{"compound": "H19O10Si71 glass (ρ = 2.207 g/cm³)", "method": "r2SCAN+rVV10", "remark": "a learned potential made the glass", "pressure (p) [GPa]": 1.8}
{"compound": "Si0.67H0.33 glass (ρ = 1.836 g/cm³)", "method": "r2SCAN+rVV10", "remark": "a learned potential made the glass; the alloy has partly unmixed", "pressure (p) [GPa]": 0.2}
{"compound": "C0.52H0.48 glass (ρ = 1.716 g/cm³)", "method": "r2SCAN+rVV10", "remark": "a learned potential made the glass", "pressure (p) [GPa]": 7.0}
{"compound": "C0.56B0.35H0.09 glass (ρ = 2.450 g/cm³)", "method": "r2SCAN+rVV10", "remark": "a learned potential made the glass", "pressure (p) [GPa]": 3.6}